Computed values

CaAu2P (space group Cm) by HISS => unit cell volume 174.3 Å³, number of atoms in the cell 8
Sn2NbTa3O12 (space group P1, triclinic) by MACE-MPA-0 (machine-learned potential) => cell volume V 242.9 Å³, number of atoms in the cell 18, volume per atom 13.50 Å³